formula & symmetry & case & method & result \\
\hline
Mg2MnTa2O8 & C2/c & transition: Néel & HSE06 fit to orders, Monte Carlo & Néel temperature TN from a fit to HSE06 energies of magnetic orderings 3 K \\
LiMgHgBi & F-43m & - & PBEsol & longitudinal wave velocity of the polycrystalline aggregate 2.994 km s⁻¹; polycrystalline shear wave velocity 1.675 km s⁻¹; elastic-constant Debye temperature TD 197.7 K \\